First-principles data

Ga2AlSb3 (P63mc)
functional: PBE+D4
unit-cell volume (Z = 2): 348.7 Å³

C₁₄H₁₄N₆O (Cc)
functional: r2SCAN+rVV10
unit-cell volume (Z = 4): 1327 Å³

AsK₂Li (Cmcm)
functional: WC
unit-cell volume: 480.4 Å³
number of atoms in the cell: 16
volume per atom: 30.03 Å³

Co2ReO4(OH)3 (P-3)
functional: r2SCAN+U+rVV10
unit-cell volume (26 atoms): 315.9 Å³
volume per atom: 12.15 Å³

Nb2PtCo3 (R-3m)
functional: MACE-MPA-0 (machine-learned potential)
unit-cell volume (hexagonal axes, 18 atoms): 247.6 Å³

CdMgTe₂ (P4/mmm)
functional: DFT-LDA
unit-cell volume (4 atoms): 102.7 Å³

Au₅Ta (Cmmm)
functional: r2SCAN+rVV10
unit-cell volume (Z = 2): 207.5 Å³

CuPt₈ (I4/mmm)
functional: PET-OMat-S (machine-learned potential)
unit-cell volume: 274.0 Å³
number of atoms in the cell: 18

Ge₆SSe₆Sn₂Te (Imm2)
functional: PET-OMat-S (machine-learned potential)
unit-cell volume (32 atoms): 797.2 Å³

AuInPdTi (F4̄3m)
functional: DFT (PBEsol)
unit-cell volume: 269.5 Å³
number of formula units Z: 4
volume per atom: 16.84 Å³

OsZr₄ (P1̄)
functional: r2SCAN meta-GGA
unit-cell volume: 104.1 Å³
number of atoms in the cell: 5

NbO₈Sc₂Ta (Immm)
functional: DFT (PBEsol)
unit-cell volume: 283.3 Å³
number of formula units Z: 2
volume per atom: 11.80 Å³